DFT results

When C14H13N3O2S (P-1) is calculated with r2SCAN+rVV10, the electron density of states mass is 9.9 m_e, the effective density of conduction states at 300 K is 7.8e+20 per cm³, the distance to the next conduction band is 0.08 eV, the hole mass is 11 m_e, the hole density of states mass is 11 m_e and the effective density of valence states at 300 K is 9.5e+20 per cm³.

We ran r2SCAN+rVV10 on La4SiTe3 (I4/mmm) and found that its states at the Fermi level is 0.44 per eV per atom.